Calculations on Ca5Mn4O9 (Cm) with r2SCAN+U yield an elastic constant (C46) of 10.9 GPa.

With r2SCAN+rVV10, we obtain for C4H4MnN8O2 (P2_1/c) an elastic constant (C11) of 32.6 GPa, an elastic constant (C12) of 19.2 GPa, an elastic constant (C13) of 19.5 GPa, an elastic constant (C22) of 64.7 GPa, an elastic constant (C23) of 20.0 GPa and an elastic constant (C33) of 47.3 GPa.

With r2SCAN, we obtain for MgAg4Sb (C2/m) an elastic constant (C11) of 106 GPa, an elastic constant (C12) of 63.0 GPa, an elastic constant (C13) of 61.9 GPa, an elastic constant (C22) of 98.5 GPa, an elastic constant (C23) of 58.5 GPa and an elastic constant (C33) of 125 GPa.

With r2SCAN, we obtain for BaCo2N2 (I4/mcm) an elastic constant (C11) of 172 GPa, an elastic constant (C12) of 161 GPa, an elastic constant (C13) of 36.4 GPa, an elastic constant (C33) of 94.2 GPa, an elastic constant (C44) of 17.0 GPa and an elastic constant (C66) of 127 GPa.

Calculations on Fe3Al2B2 (P2/m) with r2SCAN yield an elastic constant (C11) of 303 GPa, an elastic constant (C12) of 83.2 GPa, an elastic constant (C13) of 130 GPa, an elastic constant (C22) of 351 GPa, an elastic constant (C23) of 83.4 GPa and an elastic constant (C33) of 343 GPa.

Calculations on Mn2TaSe6 (C2/m) with r2SCAN+rVV10 yield an elastic constant (C11) of 41.6 GPa, an elastic constant (C12) of 22.7 GPa, an elastic constant (C13) of 26.4 GPa, an elastic constant (C22) of 111 GPa, an elastic constant (C23) of 16.4 GPa and an elastic constant (C33) of 88.3 GPa.

Calculations on MnCrSbF6 (C2/c) with r2SCAN+U yield an elastic constant (C46) of 2.5 GPa.

Calculations on SrGeSe2 (C2/c) with r2SCAN+rVV10 yield an elastic constant (C44) of 9.0 GPa, an elastic constant (C55) of 17.5 GPa, an elastic constant (C66) of 31.9 GPa, an elastic constant (C15) of 2.5 GPa, an elastic constant (C25) of -1.6 GPa and an elastic constant (C35) of 5.1 GPa.

With r2SCAN, we obtain for ScZrPdPt (F-43m) an elastic constant (C12) of 130 GPa and an elastic constant (C44) of 39.1 GPa.

With r2SCAN+rVV10, we obtain for C7H12O10SZn (Cc) an elastic constant (C44) of 12.6 GPa, an elastic constant (C55) of 4.7 GPa, an elastic constant (C66) of 6.8 GPa, an elastic constant (C15) of 4.2 GPa, an elastic constant (C25) of 2.4 GPa and an elastic constant (C35) of 1.7 GPa.

Calculations on Cu6ZnAl5 (Immm) with r2SCAN yield an elastic constant (C44) of 83.5 GPa, an elastic constant (C55) of 4.4 GPa and an elastic constant (C66) of 82.8 GPa.

Calculations on TeSe (P2_12_12_1) with r2SCAN+rVV10 yield an elastic constant (C11) of 23.4 GPa, an elastic constant (C12) of 2.9 GPa, an elastic constant (C13) of 6.8 GPa, an elastic constant (C22) of 13.3 GPa, an elastic constant (C23) of 9.7 GPa and an elastic constant (C33) of 21.4 GPa.

With r2SCAN+rVV10, we obtain for K2TiS3 (C2/c) an elastic constant (C46) of -0.5 GPa.

Calculations on Hf2ON2 (P2_1/m) with r2SCAN yield an elastic constant (C11) of 461 GPa, an elastic constant (C12) of 147 GPa, an elastic constant (C13) of 137 GPa, an elastic constant (C22) of 325 GPa, an elastic constant (C23) of 64.1 GPa and an elastic constant (C33) of 259 GPa.

With r2SCAN+rVV10, we obtain for C20H24N2O6S2 (P-1) an elastic constant (C11) of 22.1 GPa, an elastic constant (C12) of 11.0 GPa, an elastic constant (C13) of 8.3 GPa, an elastic constant (C22) of 22.4 GPa, an elastic constant (C23) of 8.8 GPa and an elastic constant (C33) of 23.3 GPa.

With r2SCAN+rVV10, we obtain for BaSr2CaTe4 (P2/m) an elastic constant (C11) of 64.3 GPa, an elastic constant (C12) of 18.7 GPa, an elastic constant (C13) of 26.1 GPa, an elastic constant (C22) of 64.3 GPa, an elastic constant (C23) of 26.2 GPa and an elastic constant (C33) of 57.6 GPa.

Calculations on CaTiWO6 (P-31c) with r2SCAN yield an elastic constant (C11) of 270 GPa, an elastic constant (C12) of 133 GPa, an elastic constant (C13) of 62.1 GPa, an elastic constant (C33) of 119 GPa, an elastic constant (C44) of 45.9 GPa and an elastic constant (C15) of 18.0 GPa.

With r2SCAN, we obtain for Ti5MnSb2 (I4/mcm) an elastic constant (C11) of 215 GPa, an elastic constant (C12) of 78.9 GPa, an elastic constant (C13) of 59.6 GPa, an elastic constant (C33) of 192 GPa, an elastic constant (C44) of 47.7 GPa and an elastic constant (C66) of 91.1 GPa.

Calculations on ScSe2S (Cmcm) with r2SCAN+rVV10 yield an elastic constant (C44) of 15.0 GPa, an elastic constant (C55) of 72.4 GPa and an elastic constant (C66) of 15.1 GPa.

With r2SCAN, we obtain for Y3Pt4Al4 (Immm) an elastic constant (C11) of 198 GPa, an elastic constant (C12) of 111 GPa, an elastic constant (C13) of 100 GPa, an elastic constant (C22) of 164 GPa, an elastic constant (C23) of 87.4 GPa and an elastic constant (C33) of 187 GPa.

With r2SCAN+U, we obtain for InVSbO6 (C2/c) an elastic constant (C11) of 331 GPa, an elastic constant (C12) of 155 GPa, an elastic constant (C13) of 116 GPa, an elastic constant (C22) of 302 GPa, an elastic constant (C23) of 111 GPa and an elastic constant (C33) of 209 GPa.

Calculations on HfTe5 (Cm) with r2SCAN+rVV10 yield an elastic constant (C44) of 11.6 GPa, an elastic constant (C55) of 4.8 GPa, an elastic constant (C66) of 28.2 GPa, an elastic constant (C15) of 1.4 GPa, an elastic constant (C25) of 0.1 GPa and an elastic constant (C35) of 1.0 GPa.

With r2SCAN, we obtain for filled skutterudite ThPt4Ge12 an elastic constant (C11) of 191 GPa, an elastic constant (C12) of 92.1 GPa and an elastic constant (C44) of 24.8 GPa.

With r2SCAN, we obtain for LaAu5S4 (P-1) an elastic constant (C24) of -7.8 GPa, an elastic constant (C25) of 8.6 GPa, an elastic constant (C26) of -15.2 GPa, an elastic constant (C34) of -0.6 GPa, an elastic constant (C35) of 6.4 GPa and an elastic constant (C36) of -3.3 GPa.